Formula  Space group  Functional  Result
hexagonal GaNi2Y  P6_3/mmc  r2SCAN  conventional cell volume (8 atoms) 130.4 Å³; volume per atom 16.30 Å³
orthorhombic Ga5Ni4Co3  Pmm2  r2SCAN  unit cell volume 141.5 Å³; number of formula units Z 1; volume per atom 11.79 Å³